First-principles data

LAK predicts that B1 potassium bromide has a unit cell volume of 280.5 Å³ and a number of formula units Z of 4.

PET-OMat-S (machine-learned potential) predicts that InAl$_3$N$_3$P [Cm] has a unit cell volume of 245.0 Å³, a number of atoms in the cell of 16 and a volume per atom of 15.31 Å³.

r²SCAN+rVV10 gives CsSc$_{13}$In$_{12}$Hf$_5$Se$_{36}$ [P$\bar{1}$] a unit cell volume (67 atoms) of 1806 Å³.

r²SCAN predicts that Pt$_5$HgAs [P4/mmm] has a cell volume V of 115.9 Å³ and a number of formula units Z of 1.

r²SCAN predicts that SrCaW$_2$O$_8$ [P2] has a cell volume of 161.3 Å³ and a number of formula units Z of 1.

HSE06 gives CuHg2AlS4 [I-42m] a volume of the unit cell (16 atoms) of 353.3 Å³ and a volume per atom of 22.08 Å³.

PBE predicts that K$_2$Sn$_2$Si$_2$O$_7$ [P$\bar{3}$m1] has a volume of the unit cell of 214.4 Å³ and a number of atoms in the cell of 13.

PET-MAD-S 1.6+D3(BJ) (machine-learned potential) predicts that LiHfIrSn [F$\bar{4}$3m] has a volume of the unit cell of 262.7 Å³ and a number of formula units Z of 4.

PBEsol gives ScGaAl$_4$N$_6$ [Cm] a conventional cell volume of 268.7 Å³, a number of atoms in the cell of 24 and a volume per atom of 11.19 Å³.

LDA gives TiSi$_2$C$_3$ [I$\bar{4}$m2] a unit cell volume (Z = 2) of 131.9 Å³.

r²SCAN gives LiAuAl2 [Fm-3m] a cell volume V (16 atoms) of 238.2 Å³.

PET-OMat-S (machine-learned potential) predicts that RbYO$_2$ [P6$_3$/mmc] has a cell volume V of 139.5 Å³ and a number of formula units Z of 2.

r²SCAN+U predicts that K$_3$V$_3$O$_8$ [P$\bar{3}$m1] has a unit cell volume (Z = 1) of 203.3 Å³ and a volume per atom of 14.52 Å³.

r²SCAN+rVV10 gives Sn$_4$SeS$_3$ [Pmn2$_1$] a unit cell volume of 428.6 Å³ and a number of formula units Z of 2.

PBEsol predicts that Ti$_6$InGaO$_2$ [Amm2] has a cell volume of 277.5 Å³, a number of formula units Z of 2 and a volume per atom of 13.88 Å³.

r²SCAN+D4 gives GeSi$_4$As [I4$_1$/a] a volume of the unit cell (Z = 16) of 2009 Å³.

SevenNet-l3i5+D3(BJ) (machine-learned potential) predicts that C$_{20}$H$_{10}$Br$_8$O$_4$ [P$\bar{1}$] (remark: doubtful: it relaxed to a cell whose proportions differ from the given one's by over 8%) has a volume of the unit cell (Z = 1) of 609.8 Å³.

r²SCAN predicts that CaPtGa$_2$ [Cmcm] has a unit cell volume of 305.4 Å³ and a number of formula units Z of 4.

r²SCAN gives Zr$_2$FeZn [Cmmm] a cell volume (Z = 2) of 140.6 Å³.

r²SCAN+U predicts that TlUCl$_4$ [C2/c] has a conventional cell volume (Z = 4) of 742.3 Å³.

r²SCAN predicts that RuCuIr2 [Fm-3m] has a cell volume (16 atoms) of 224.1 Å³.

HSE06 gives ordered BaLaCuSe$_{1.5}$S$_{1.5}$ [Pm] a cell volume of 334.6 Å³ and a number of atoms in the cell of 12.

PBE gives V$_8$N$_5$ [Cmmm] a unit cell volume (26 atoms) of 261.2 Å³.

r²SCAN predicts that TmZrNi8As4 [Cmmm] has a unit cell volume (Z = 2) of 374.6 Å³.

r²SCAN+rVV10 predicts that KZnInBr4 [P21/m] has a unit cell volume of 443.8 Å³ and a number of formula units Z of 2.

r²SCAN+rVV10 predicts that HgSnSe [Cmme] has a conventional cell volume of 318.6 Å³ and a number of atoms in the cell of 12.

MS1 predicts that In$_6$PAs$_4$Sb [P3m1] has a volume of the conventional unit cell of 352.0 Å³, a number of formula units Z of 1 and a volume per atom of 29.33 Å³.

r²SCAN predicts that Hg$_3$BeTe$_4$ [P$\bar{4}$3m] has a cell volume of 255.4 Å³ and a number of formula units Z of 1.

PBEsol predicts that In$_2$NAs [P3m1] has a unit cell volume (Z = 1) of 85.05 Å³.

MACE-MPA-0 (machine-learned potential) gives Co$_6$SiSb [P4/mmm] a volume of the unit cell of 93.26 Å³ and a number of atoms in the cell of 8.

BLYP predicts that Ba$_2$SrPd$_6$Sn$_3$ [C2/m] has a volume of the conventional unit cell (24 atoms) of 655.7 Å³.

PET-OMat-S (machine-learned potential) gives Hf$_5$TaC$_4$ [P3m1] a unit-cell volume (10 atoms) of 149.6 Å³ and a volume per atom of 14.96 Å³.